Task: estimate the r2SCAN result for CaHf₂Pd₉ (P4/mmm).
Answer: E_above_hull 1 meV atom⁻¹, cohesive energy of the solid 5.10 eV/atom, electronic DOS g(E_F) 0.25 per eV per atom, bare linear specific-heat coefficient γ_b 7.0 mJ/(mol K²), density ρ 11.57 g/cc and formation energy E_f calculated with spin–orbit coupling (SOC) -0.786 eV/atom

Q: What does r2SCAN give for Ga₄Ir₃La₂Ni (P4̄m2)?
A: The E_above_hull is 18 meV atom⁻¹, the cohesive energy of the solid is 5.27 eV/atom, the electronic DOS g(E_F) is 0.54 per eV per atom, the bare linear specific-heat coefficient γ_b is 12.8 mJ/(mol K²), the density ρ is 10.64 g/cc and the formation energy E_f calculated with spin–orbit coupling (SOC) is -0.738 eV/atom.